- triclinic Ga4Ag4Se3S5 [P1, No. 1]: r2SCAN meta-GGA cell volume V 364.2 Å³, number of formula units Z 1
- Sb2Se3 [Pnma]: PET-OMat-S+D3(BJ) (machine-learned potential) cell volume V 528.2 Å³, number of formula units Z 4
- tetragonal ZnCo2Hf2 [P4/mbm, No. 127]: r2SCAN meta-GGA cell volume V 157.1 Å³, number of formula units Z 2, volume per atom 15.71 Å³
- honeycomb sodium iridate: MS2 cell volume V 269.8 Å³, number of atoms in the cell 24, volume per atom 11.24 Å³
- rhombohedral Pd2AuLa [R3m, No. 160]: r2SCAN meta-GGA cell volume V (hexagonal axes) 258.8 Å³, number of formula units Z 3, volume per atom 21.57 Å³
- Ru2NiSn [P4/mmm]: r2SCAN meta-GGA cell volume V (4 atoms) 57.14 Å³, volume per atom 14.29 Å³
- monoclinic CdRu47Co16 [Cm, No. 8]: r2SCAN meta-GGA cell volume V 1646 Å³, number of formula units Z 2, volume per atom 12.86 Å³
- rhombohedral InAu4Sb3O8 [R-3m, No. 166]: DFT (PBEsol) cell volume V (hexagonal axes, Z = 3) 785.6 Å³
- Ba3ScTi2O9 [P-3m1]: MACE-MPA-0 (machine-learned potential) cell volume V 205.3 Å³, number of formula units Z 1
- cubic Ac2Ce2O7 [Fd-3m, No. 227]: r2SCAN meta-GGA cell volume V 1479 Å³, number of formula units Z 8
- tetragonal TiLa2N2S2 [I4/mmm, No. 139]: r2SCAN meta-GGA cell volume V (14 atoms) 246.5 Å³
- tetragonal Cu3SbTe4 [I-42m, No. 121]: BEEF-vdW cell volume V 472.5 Å³, number of formula units Z 2, volume per atom 29.53 Å³
- tetragonal nickel disilicide [I4/mmm, No. 139]: AM05 cell volume V (Z = 2) 74.00 Å³, volume per atom 12.33 Å³
- TlPb2SbO4 [Pmm2]: r²SCAN+rVV10 cell volume V 155.2 Å³, number of formula units Z 1
- ZnHg4Se2Te3 [Cm]: DFT (PBEsol) cell volume V 612.6 Å³, number of formula units Z 2
- rhombohedral Hf4Cr3Ag2Si3O24 [R32, No. 155]: r2SCAN meta-GGA cell volume V (hexagonal axes, Z = 3) 1651 Å³
- orthorhombic AgRu [Cmmm, No. 65]: DFT (PBEsol) cell volume V (4 atoms) 60.46 Å³, volume per atom 15.11 Å³
- orthorhombic GaY [Cmcm, No. 63]: DFT (PBEsol) cell volume V (Z = 4) 185.3 Å³
- MnFeNi6 [P4/mmm]: MEAM (force field) cell volume V 180.2 Å³, number of atoms in the cell 16
- zinc-blende SnC [F-43m]: DFT (PBE) cell volume V (8 atoms) 131.0 Å³, volume per atom 16.37 Å³
- hexagonal RhGd2Si3 [P6/mmm, No. 191]: r2SCAN meta-GGA cell volume V 234.7 Å³, number of atoms in the cell 12
- Cu4UO5 [I4/m]: DFT (PBEsol) cell volume V 230.8 Å³, number of atoms in the cell 20, volume per atom 11.54 Å³
- cubic zirconia: DFT (PBE) cell volume V 133.9 Å³, number of atoms in the cell 12
- monoclinic Ta4CO [C2/m, No. 12]: SevenNet-0 (machine-learned potential) cell volume V 168.2 Å³, number of formula units Z 2